DFT results

orthorhombic Be₅O₄Te (space group C222₁) | r²SCAN | total spin moment 0.00 μB per formula unit
monoclinic Ni₅Zn (space group C2/m) | r²SCAN | total spin moment 2.84 μB per formula unit
FeSb2 (space group Pa-3) | rVV10 (remark: another spin order may be lower) | total spin moment 1.78 μB per formula unit
tetragonal MoCo₃Ni₄ (space group I4/mmm) | r²SCAN | total spin moment 6.86 μB per formula unit